crystal & symmetry & method & remark & magnetic moment [μB/formula unit] \\
\hline
Sc2Pt3In & P-3m1 & DFT (r2SCAN) & - & 0.00 \\
ErFeO3 orthoferrite & - & r2SCAN+U & in its own antiferromagnetic order; 4f moments left out & 0.00 \\
Nb2 O19 P3 Ta1 Ti2 & P1 & DFT (r2SCAN) & - & 0.00 \\
Co1 Fe1 Ge2 Mn2 & P-6m2 & DFT (PBEsol) & another spin order may be lower & 5.54 \\
Pb1 Rh3 S2 Tl1 & R-3m & DFT (r2SCAN) & - & 0.00 \\
SrMn11SeS11 & Cm & hybrid DFT (HSE06) & the magnetic order is undecided & 5.00 \\
As3 Pd2 Se1 & P21 & DFT (r2SCAN) & - & 0.00 \\
Ag1 Fe2 Na1 Se4 & I-4 & r2SCAN+rVV10 & - & 0.00 \\
Hf4 In5 Ir2 & Pbam & DFT (r2SCAN) & - & 0.00 \\
Ge1 Se4 Sr1 Zn1 & I222 & DFT (r2SCAN) & - & 0.00 \\
Mo1 Pt4 Se10 & C2/m & DFT-LDA & another spin order may be lower & 1.21 \\
Ca1 S8 Ti4 & R-3m & DFT (r2SCAN) & - & 1.46 \\